[MACE-MPA-0 (machine-learned potential)] monoclinic HfSiO4 (space group P21/c): conventional cell volume = 120.6 Å³, number of formula units Z = 2
[r2SCAN meta-GGA] orthorhombic Zn2AgPt (space group Pmmm): conventional cell volume (Z = 1) = 59.48 Å³
[SG4] Mg2ScCu3 (space group P4/mmm): conventional cell volume = 94.44 Å³, number of atoms in the cell = 6
[r2SCAN+rVV10] cubic Pb2Cs2O3 (space group I213): conventional cell volume (Z = 4) = 730.0 Å³
[r2SCAN meta-GGA] tetragonal BiPbPd5 (space group I4/mmm): conventional cell volume (28 atoms) = 499.2 Å³
[DFT (PBEsol)] hexagonal HfSiC2 (space group P63mc): conventional cell volume = 104.3 Å³, number of atoms in the cell = 8
[DFT (PBE)] Hg2SeTe (space group P3m1): conventional cell volume = 135.5 Å³, number of formula units Z = 1
[DFT (PBEsol)] SrAg2Al3 (space group P6/mmm): conventional cell volume (Z = 1) = 118.6 Å³, volume per atom = 19.77 Å³
[PET-OMat-S (machine-learned potential)] cubic GaCuIrV (space group F-43m): conventional cell volume = 218.8 Å³, number of atoms in the cell = 16
[r2SCAN+D3(BJ)] rutile SnO2: conventional cell volume (Z = 2) = 72.39 Å³
[rev-vdW-DF2] tetragonal NiO (space group P4/nmm): conventional cell volume (4 atoms) = 41.46 Å³, volume per atom = 10.37 Å³
[r2SCAN meta-GGA] orthorhombic CuKS (space group Pnma): conventional cell volume = 352.8 Å³, number of formula units Z = 4
[vdW-DF-C09] Ga3BN2P2 (space group P-4m2): conventional cell volume = 109.5 Å³, number of atoms in the cell = 8
[DFT (PBEsol)] hexagonal In3Pd2Hf3 (space group P-62m): conventional cell volume = 156.5 Å³, number of formula units Z = 1
[r2SCAN meta-GGA] cubic VCoSr2O6 (space group Fm-3m): conventional cell volume (Z = 4) = 436.2 Å³
[DFT (PBE)] MgO (space group Fm-3m): conventional cell volume (Z = 4) = 76.60 Å³